Computed values

compound  symmetry  theory  result
K<sub>2</sub>Ta<sub>2</sub>O<sub>3</sub>F<sub>6</sub>  Pnma, orthorhombic  r2SCAN  conventional cell volume (Z = 4) 821.6 Å³
ZrTiSi<sub>2</sub>Se<sub>2</sub>  P4mm, tetragonal  PET-MAD-S 1.6 (machine-learned potential)  unit cell volume 105.9 Å³; number of formula units Z 1; volume per atom 17.65 Å³
Pd5ZnSe  P4/mmm  PBEsol  unit cell volume (Z = 1) 106.7 Å³; volume per atom 15.24 Å³
zinc-blende cadmium selenide  F-43m, cubic  r2SCAN+D3(BJ)  volume of the unit cell 226.6 Å³; number of formula units Z 4